First-principles data

crystal & symmetry & functional & unit-cell volume [Å³] & number of atoms in the cell \\
\hline
ordered Mo0.5W0.5N & P-3m1 & DFT (PBE) & 162.2 & 16 \\